Calculated properties

Calculations on triclinic Pb$_{3}$In$_{4}$O$_{12}$ (No. 2) with r2SCAN+rVV10, harmonic yield a lowest optical phonon at Γ (negative if imaginary) by r2SCAN of 59 cm⁻¹, a highest phonon at Γ without the LO shift by r2SCAN of 642 cm⁻¹, a lowest phonon among the waves that double the cell (negative if imaginary) by r2SCAN of 33 cm⁻¹, a most imaginary phonon (negative, or 0 if there is none) by r2SCAN of 0 cm⁻¹, a top of the phonon spectrum by r2SCAN of 646 cm⁻¹ and a mean phonon frequency by r2SCAN of 316 cm⁻¹. Calculations on tetragonal Cd$_{5}$Se$_{4}$S (No. 82) with HSE06 hybrid DFT yield a calculated band gap of 1.6 eV.